Calculated properties

rigid-ion Morse (force field) predicts that cubic SrO (No. 221) has a unit cell volume (Z = 1) of 29.76 Å³ and a volume per atom of 14.88 Å³.
MS2 gives rhombohedral InAl4P4As (No. 160) a volume of the conventional unit cell (hexagonal axes) of 656.7 Å³, a number of formula units Z of 3 and a volume per atom of 21.89 Å³.
MACE-MPA-0+D3(BJ) (machine-learned potential) predicts that Cd2Hg2STe3 (P3m1) has a conventional cell volume of 262.9 Å³, a number of formula units Z of 1 and a volume per atom of 32.86 Å³.
DFT (r2SCAN) predicts that monoclinic AuCuGa2Te2Se2 (No. 5) has a cell volume V (16 atoms) of 413.5 Å³.